Computed values

Task: estimate the HSE06 result for the hydrogen–hydrogen complex (H_{i}–H_{i}) in cubic Sc2O3 (Ia-3, no. 206).
Answer: E(2+/0) - E_VBM 3.45 eV, E_CBM - E(2+/0) 2.25 eV, E(0/2-) - E_VBM 4.09 eV and E_CBM - E(0/2-) 1.61 eV

Task: estimate the PBEsol result for trigonal Rb2AlF6 (P-3m1, no. 164) (at 15 GPa).
Answer: atomic volume 11.9 Å³ per atom

Task: estimate the r²SCAN result for the (11-1) surface of TlCu7Ga8O16 (P1).
Answer: surface formation energy 0.77 J/m^2

Q: What does HSE06 give for tetragonal Rb2VF4 (I4/mmm, no. 139)?
A: The calculated bandgap energy is 3.31 eV.

Task: estimate the r2SCAN with HSE06 band edges result for F on O's site in BaMg(CO3)2 (R-3c).
Answer: E(+/0) - E_VBM 3.27 eV, E_CBM - E(+/0) 3.01 eV, E(0/-) - E_VBM 3.46 eV and E_CBM - E(0/-) 2.82 eV

Q: What does r²SCAN give for tetragonal FeCo2InC (P4/mmm, no. 123)?
A: The shear elastic modulus is 89.4 GPa, the tensile modulus is 232 GPa, the Poisson's ratio (μ) is 0.30, the density ρ is 8.71 g/cm³, the B is 190 GPa and the A^U is 0.50.

Task: estimate the r²SCAN result for Y2IrZn (Fm-3m).
Answer: absorption cross section per unit volume of a small sphere in water from 400 to 700 nm 19 μm²/μm³ and absorption cross section per unit volume of a small sphere in water from 700 to 1350 nm 8.3 μm²/μm³

Q: What does r²SCAN give for tetragonal K2ScSi4O10F (I4/m, no. 87)?
A: The average second-order on-site IFC of K atoms is 40 N/m, the average second-order on-site IFC of Sc atoms is 297 N/m, the average second-order on-site IFC of Si atoms is 768 N/m, the average second-order on-site IFC of O atoms is 356 N/m and the average second-order on-site IFC of F atoms is 114 N/m.

Q: What does r²SCAN give for α-Ga4GeO8 (C2/m, no. 12)?
A: The magnetic moment per atom is 0.00 μ_B/atom.

Task: estimate the r²SCAN result for trigonal LiMg3Rh2 (P-3m1, no. 164).
Answer: enthalpy of formation -0.40 eV atom⁻¹

Task: estimate the r2SCAN+SOC result for electron carriers in orthorhombic LiSrBi (Pnma, no. 62) (remark: The undoped crystal's own electrons and holes change the coefficient by 10 μV/K or more up to 10¹⁸ per cm³ at 600 K and up to 10¹⁹ at 900 K, and the second set's often at heavier doping and lower temperature too. Those values hang on the gap, and on giving electrons and holes the same relaxation time. r2SCAN usually makes a gap too narrow).
Answer: (PF/τ)_max (300 K) 11 ×10¹⁰ W/(m K² s), (PF/τ)_max (600 K) 32 ×10¹⁰ W/(m K² s) and (PF/τ)_max (900 K) 52 ×10¹⁰ W/(m K² s)

Q: What does PBEsol give for the (105) surface of YCo2Si2 (I4/mmm) (no spin)?
A: The vacuum work function is 3.93 eV.

Q: What does r2SCAN, with independent particles give for cubic YCu4Hg (F-43m, no. 216)?
A: The extinction coefficient k of the film at 365 nm is 2.67 and the 365 nm refractive index (RI) of the film is 1.86.

Task: estimate the r²SCAN result for hexagonal Y3Mg3PdCuAu (P-6, no. 174).
Answer: electric field gradient Vzz at Pd 9.36 ×10²¹ V/m², palladium electric field gradient (EFG) asymmetry parameter 0.00, abs(CQ) for Pd 149 MHz, position of the highest-frequency peak in the palladium NQR spectrum 44.8 MHz, electric field gradient Vzz at Cu 0.68 ×10²¹ V/m² and copper electric field gradient (EFG) asymmetry parameter 0.00

Q: What does DD-RSH-CAM give for aluminum incorporated on the magnesium sublattice (Al_{Mg}) in cubic ordered Mg0.75Zn0.25S (P-43m, no. 215) (remark: further charges may be stable)?
A: The E(+/-) - E_VBM is 4.83 eV and the E_CBM - E(+/-) is 0.28 eV.

Task: estimate the r²SCAN result for CoRh2PtAl4 (R-3m).
Answer: Co local moment 1.33 Bohr magnetons, Rh local moment 0.22 Bohr magnetons and Pt local moment 0.07 Bohr magnetons